First-principles data

[r2SCAN meta-GGA] VWCu2 (space group Ibam): cell volume = 1678 Å³, number of atoms in the cell = 128
[SevenNet-l3i5 (machine-learned potential)] RuMo (space group R-3m): cell volume (hexagonal axes) = 89.58 Å³, number of atoms in the cell = 6
[r2SCAN meta-GGA] Sn3Zr3P5N3 (space group P-6): cell volume (14 atoms) = 334.1 Å³
[PET-OMat-S (machine-learned potential)] ScAgAs2 (space group P4/nmm): cell volume = 151.6 Å³, number of atoms in the cell = 8
[r2SCAN meta-GGA] BaGa2Al2O7 (space group R32): cell volume (hexagonal axes) = 655.3 Å³, number of formula units Z = 3
[HSE06 hybrid DFT] Ta3NbSn2O12 (space group P1): cell volume (18 atoms) = 233.9 Å³, volume per atom = 12.99 Å³
[HSEsol] MgBe2S3 (space group Cmc21): cell volume = 394.3 Å³, number of atoms in the cell = 24, volume per atom = 16.43 Å³
[r2SCAN meta-GGA] Li2PaS3 (space group C2/m): cell volume = 495.6 Å³, number of atoms in the cell = 24
[r2SCAN meta-GGA] PuAgZnAs2 (space group P3m1): cell volume (5 atoms) = 108.4 Å³
[r²SCAN+U] SrV2O5 (space group C2/c): cell volume (Z = 8) = 905.0 Å³
[r2SCAN meta-GGA] ZrGaGe6 (space group Pmma): cell volume = 329.3 Å³, number of atoms in the cell = 16
[DFT (PBEsol)] V4Mn5Os (space group Cmmm): cell volume = 234.3 Å³, number of formula units Z = 2